Simulation summary

NbPt2S6 [C2/m] | vdW-DF-cx | cell volume (Z = 2) 339.8 Å³ | volume per atom 18.88 Å³
LaBiTi$_2$O$_6$ [P4/mmm] | DFT (PBEsol) | unit cell volume 121.0 Å³ | number of atoms in the cell 10 | volume per atom 12.10 Å³
GeSn$_2$S$_3$Se$_3$ [Cm] | rev-vdW-DF2 | unit-cell volume (Z = 2) 423.3 Å³
Sc2NbB6 [P6/mmm] | DFT (PBEsol) | conventional cell volume 84.95 Å³ | number of atoms in the cell 9
RbLi2BiBr5Cl [P1] | DFT (r2SCAN) | cell volume 343.0 Å³ | number of formula units Z 1
SrO [P6$_3$/mmc] | DFT (r2SCAN) | volume of the conventional unit cell 547.2 Å³ | number of formula units Z 16
Fe2CoSn3 [Cmmm] | DFT (PBE) | unit cell volume 212.5 Å³ | number of atoms in the cell 12
ZnCd$_3$O$_4$ [Pm$\bar{3}$m] | DFT (PBE) | volume of the unit cell 103.6 Å³ | number of formula units Z 1
Pt2Pd3Ge2Sn3 [P3m1] | DFT (PBEsol) | volume of the unit cell (Z = 1) 197.2 Å³
AlGeP [R3m] | SevenNet-0 (machine-learned potential) | cell volume (hexagonal axes, 18 atoms) 386.1 Å³
MnS [I$\bar{4}$m2] | DFT (r2SCAN) | volume of the unit cell 85.27 Å³ | number of formula units Z 2
Ag$_2$MnTe$_3$ [C2/c] | r2SCAN+rVV10 | cell volume (24 atoms) 605.8 Å³ | volume per atom 25.24 Å³